First-principles data

Q: What does r2SCAN give for orthorhombic In6NbTi5 (Immm)?
A: The average Bader volume per Ti atom is 13.8 Å^3, the average Bader volume per Nb atom is 19.8 Å^3 and the average Bader volume per In atom is 23.6 Å^3.

Q: What does r2SCAN give for monoclinic TiMgSiO5 (Cc)?
A: The average Bader volume per Mg atom is 5.3 Å^3, the average Bader volume per Ti atom is 6.8 Å^3, the average Bader volume per Si atom is 2.8 Å^3 and the average Bader volume per O atom is 14.8 Å^3.

Q: What does r2SCAN give for tetragonal GaHfRu2 (P4/mmm)?
A: The average Bader volume per Ru atom is 17.9 Å^3, the average Bader volume per Hf atom is 11.9 Å^3 and the average Bader volume per Ga atom is 12.6 Å^3.

Q: What does r2SCAN give for monoclinic AuAgCa3 (Pm)?
A: The average Bader volume per Ca atom is 19.5 Å^3, the average Bader volume per Ag atom is 42.5 Å^3 and the average Bader volume per Au atom is 49.7 Å^3.

Q: What does r2SCAN give for orthorhombic Zn6Ca (Pnma)?
A: The average Bader volume per Ca atom is 13.5 Å^3 and the average Bader volume per Zn atom is 16.8 Å^3.

Q: What does r2SCAN give for TiPd5Al (P4/mmm)?
A: The average Bader volume per Ti atom is 9.7 Å^3, the average Bader volume per Pd atom is 18.4 Å^3 and the average Bader volume per Al atom is 5.6 Å^3.

Task: estimate the r2SCAN result for tetragonal Ga2ZnNb (I-4m2).
Answer: average Bader volume per Nb atom 15.8 Å^3, average Bader volume per Zn atom 14.4 Å^3 and average Bader volume per Ga atom 16.1 Å^3

Q: What does r²SCAN+rVV10 give for monoclinic PtMn2Se6 (C2/m)?
A: The average Bader volume per Mn atom is 10.2 Å^3, the average Bader volume per Pt atom is 17.2 Å^3 and the average Bader volume per Se atom is 26.8 Å^3.

Q: What does r²SCAN+U give for monoclinic Ti3Mn5CaSr7O24 (Cm)?
A: The average Bader volume per Sr atom is 14.8 Å^3, the average Bader volume per Ca atom is 11.8 Å^3, the average Bader volume per Mn atom is 6.6 Å^3, the average Bader volume per Ti atom is 6.5 Å^3 and the average Bader volume per O atom is 11.8 Å^3.

Task: estimate the r²SCAN+rVV10 result for CdI2-type stannic selenide.
Answer: average Bader volume per Sn atom 16.7 Å^3 and average Bader volume per Se atom 31.2 Å^3

Task: estimate the r2SCAN result for tetragonal Mo2NbZr (P4/mmm).
Answer: average Bader volume per Zr atom 14.6 Å^3, average Bader volume per Nb atom 15.4 Å^3 and average Bader volume per Mo atom 20.2 Å^3

Q: What does r²SCAN+U give for orthorhombic CuGa2O10Se3 (Pmna)?
A: The average Bader volume per Cu atom is 9.7 Å^3, the average Bader volume per Ga atom is 7.4 Å^3, the average Bader volume per Se atom is 15.3 Å^3 and the average Bader volume per O atom is 14.0 Å^3.

Task: estimate the r²SCAN+rVV10 result for orthorhombic ferrous telluride (Cmme).
Answer: average Bader volume per Fe atom 14.1 Å^3 and average Bader volume per Te atom 36.2 Å^3

Q: What does r2SCAN give for tetragonal Ga4ZnCdS8 (P-4)?
A: The average Bader volume per Cd atom is 19.6 Å^3, the average Bader volume per Zn atom is 13.6 Å^3, the average Bader volume per Ga atom is 12.5 Å^3 and the average Bader volume per S atom is 27.9 Å^3.

Task: estimate the r²SCAN+rVV10 result for CaSb2O4 (C2/m).
Answer: average Bader volume per Ca atom 12.1 Å^3, average Bader volume per Sb atom 21.6 Å^3 and average Bader volume per O atom 14.8 Å^3

Q: What does r²SCAN+rVV10 give for trigonal Cu2YKSb2 (P-3m1)?
A: The average Bader volume per K atom is 22.4 Å^3, the average Bader volume per Y atom is 15.9 Å^3, the average Bader volume per Cu atom is 19.2 Å^3 and the average Bader volume per Sb atom is 37.0 Å^3.

Task: estimate the r2SCAN result for hexagonal NiCo3Sc2 (P63/mmc).
Answer: average Bader volume per Sc atom 10.7 Å^3, average Bader volume per Co atom 15.0 Å^3 and average Bader volume per Ni atom 15.6 Å^3

Q: What does r²SCAN+U+rVV10 give for monoclinic VUI6 (C2/m)?
A: The average Bader volume per U atom is 21.6 Å^3, the average Bader volume per V atom is 13.1 Å^3 and the average Bader volume per I atom is 47.7 Å^3.

Q: What does r2SCAN give for monoclinic NbBa2N3 (C2/c)?
A: The average Bader volume per Ba atom is 26.1 Å^3, the average Bader volume per Nb atom is 12.1 Å^3 and the average Bader volume per N atom is 18.9 Å^3.

Task: estimate the r2SCAN result for hexagonal Ga6Pt4Y (P-6m2).
Answer: average Bader volume per Y atom 15.8 Å^3, average Bader volume per Pt atom 22.6 Å^3 and average Bader volume per Ga atom 13.2 Å^3

Q: What does r2SCAN give for tetragonal Al6NiCa (P4/mmm)?
A: The average Bader volume per Ca atom is 14.5 Å^3 and the average Bader volume per Ni atom is 28.8 Å^3.

Task: estimate the r2SCAN result for Hf2Ni2AlBi (I-42d).
Answer: average Bader volume per Hf atom 15.4 Å^3, average Bader volume per Ni atom 21.2 Å^3, average Bader volume per Al atom 10.9 Å^3 and average Bader volume per Bi atom 26.8 Å^3

Task: estimate the r2SCAN result for orthorhombic NiNb2B2 (Cmmm).
Answer: average Bader volume per Nb atom 12.5 Å^3, average Bader volume per Ni atom 13.6 Å^3 and average Bader volume per B atom 8.9 Å^3

Q: What does r²SCAN+rVV10 give for monoclinic C10H18BaN2O18 (C2/m)?
A: The average Bader volume per Ba atom is 24.6 Å^3, the average Bader volume per C atom is 5.3 Å^3, the average Bader volume per O atom is 15.9 Å^3, the average Bader volume per N atom is 12.5 Å^3 and the average Bader volume per H atom is 2.7 Å^3.